Within r²SCAN, Sc6MgRu5 (space group Immm) is found to have a λ × mean-squared phonon energy from r2SCAN (SOC correction included, if any) of 128 meV² and an α²F-weighted log-average phonon energy from r2SCAN, including any correction for SOC of 17.8 meV.